{"formula": "Bi2Se3", "sg": "P21/m", "xc": "DFT (PBEsol)", "unit-cell volume [Å³]": 304.1, "number of atoms in the cell": 10}
{"formula": "Co2TiP2", "sg": "P-3m1, trigonal", "xc": "r2SCAN+rVV10", "unit-cell volume (5 atoms) [Å³]": 63.63}
{"formula": "hexagonal-diamond germanium", "sg": "P6_3/mmc, hexagonal", "xc": "r2SCAN meta-GGA", "unit cell volume (4 atoms) [Å³]": 91.26}
{"formula": "VAgRb2Te4", "sg": "Fddd, orthorhombic", "xc": "r2SCAN meta-GGA", "cell volume (64 atoms) [Å³]": 2394}
{"formula": "Al4Co3", "sg": "Cm, monoclinic", "xc": "EAM (force field)", "unit-cell volume [Å³]": 198.3, "number of atoms in the cell": 14, "volume per atom [Å³]": 14.16}
{"formula": "SnPbS2", "sg": "R-3m, rhombohedral", "xc": "MACE-MPA-0 (machine-learned potential)", "volume of the conventional unit cell (hexagonal axes) [Å³]": 314.1, "number of atoms in the cell": 12, "volume per atom [Å³]": 26.18}
{"formula": "GeO2", "sg": "Fddd", "xc": "MACE-MPA-0 (machine-learned potential)", "unit cell volume (Z = 16) [Å³]": 811.1}
{"formula": "HgBa", "sg": "Pm-3m, cubic", "xc": "PET-OMAD-S (machine-learned potential)", "unit cell volume [Å³]": 68.70, "number of formula units Z": 1}
{"formula": "ZnMgAg2As2", "sg": "P-4m2, tetragonal", "xc": "GAM", "unit cell volume [Å³]": 133.6, "number of formula units Z": 1}
{"formula": "PdCoSb", "sg": "P4/nmm, tetragonal", "xc": "r2SCAN meta-GGA", "unit-cell volume (Z = 2) [Å³]": 95.82, "volume per atom [Å³]": 15.97}
{"formula": "CuTlO2", "sg": "R-3m", "xc": "HISS", "unit cell volume (hexagonal axes, Z = 3) [Å³]": 176.7}
{"formula": "BiCaSbO6", "sg": "P-31c, trigonal", "xc": "r2SCAN meta-GGA", "cell volume (18 atoms) [Å³]": 252.7}